First-principles data

## KSmSe2 in R-3m, rhombohedral, at p = 0.5 GPa
PBEsol+SOC results
density of states within about 0.2 eV of the Fermi level: 2.058 states/eV per atom
largest spin moment on one atom: 5.151 μB
largest orbital moment on one atom, in size: 1.978 μB